Simulation summary

Task: estimate the PBEsol+SOC result for MnAl₃ in P4₂/mnm (+0.8% (001) biaxial strain).
Answer: electronic density of states near the Fermi level (within about 0.4 eV) 0.388 states/eV per atom, maximum spin magnetic moment on a single atom 0.970 μ_B and largest absolute orbital contribution to an atom's magnetic moment 0.014 μ_B

Task: estimate the HSE06 result for scandium replacing titanium (Sc(Ti)) in TiRu₂Ni₂Al₃ in Cm (site fraction 1/4).
Answer: electronic density of states near the Fermi level (within about 0.4 eV) 0.303 states/eV per atom

Task: estimate the LDA result for Mo₂Cr₃C₂ in C2/m.
Answer: electronic density of states near the Fermi level (within about 0.4 eV) 0.715 states/eV per atom

Task: estimate the r2SCAN result for PdNi₇Si₈ in Cm.
Answer: electronic density of states near the Fermi level (within about 0.4 eV) 0.274 states/eV per atom

Q: What does MS-B86bl give for SrMn₂N₃ in Cmcm?
A: The electronic density of states near the Fermi level (within about 0.4 eV) is 0.553 states/eV per atom.

Task: estimate the r2SCAN+rVV10+SOC result for Cd₂HfZrN₄ in Imma (Imma site ordering, fraction of unlike pairs = 62%).
Answer: electronic density of states near the Fermi level (within about 0.4 eV) 0.091 states/eV per atom

Task: estimate the LDA result for V₈GaC₄ in P1̄.
Answer: electronic density of states near the Fermi level (within about 0.4 eV) 0.713 states/eV per atom

Task: estimate the SOGGA result for Ba₄MgAg₂ in P6₃/mmc.
Answer: electronic density of states near the Fermi level (within about 0.4 eV) 0.975 states/eV per atom